{"formula": "ScPSe2S2", "sg": "P-1", "xc": "r2SCAN+rVV10", "K_0 [GPa]": 20}